r²SCAN+rVV10 predicts that a nanosheet of InGaSTe (remark: doubtful) has an electron affinity of 4.8 eV.
hybrid DFT (HSE06) predicts that NZP-type CaTi₄(PO₄)₆(0001) (Ti termination above 3 O, from the bulk band edges) has a surface electron affinity of 5.2 eV.
DFT (PBEsol) predicts that In₄GaPAs₄(0 1 0) (Cm, #8) (6.3-Å-thick slab) has a surface electron affinity of 4.6 eV.
r²SCAN+rVV10 gives Ca₆As₃P(0 0 1) (P2₁/c, #14) (half a layer of Ca₂As₂ termination above 2 Ca, AsP, 2 Ca and Ca₂As₂, from the bulk band edges) a surface electron affinity of 2.1 eV.
hybrid DFT (HSE06) predicts that the (0 0 1) surface plane of Na₃Fe(CO₃)(PO₄) (P2₁/m, #11) (NaO termination above C and O, from the bulk band edges) has a surface electron affinity of -0.5 eV.
r²SCAN+rVV10 gives CuInGa₄Se₈(1 0 1) (P-42m, #111) (Se termination above Se and Ga, from the bulk band edges) a surface electron affinity of 4.8 eV.
DFT (r2SCAN) gives VFe₄AlSi₂(0001) (R-3m, #166) (Al termination above Fe, from the bulk band edges) a surface electron affinity of 4.0 eV.
DFT (r2SCAN) predicts that Re₃S₄Br(0 1 0) (P2₁/c, #14) (S termination above S and ReBr, from the bulk band edges) has a surface electron affinity of 4.3 eV.
hybrid DFT (HSE06) gives Cs₂KVF₆(01-12) (R-3m, #166) (F termination above 2 Cs, from the bulk band edges) a surface electron affinity of 1.1 eV.
hybrid DFT (HSE06) predicts that the (100) surface of K2PtH4 (P42/mnm) (11.1 Å film) has a surface electron affinity of 1.3 eV.
DFT (r2SCAN) predicts that CuTaO₃(0 0 1) (C2/m, #12) (half a layer of Cu termination above O, from the bulk band edges) has a surface electron affinity of 3.7 eV.
WC predicts that a (001) film of Sr2SbBr (about 10 Å thick ({100} on the underlying cubic axes), with P for the outermost Sb) has an electron affinity of 2.4 eV.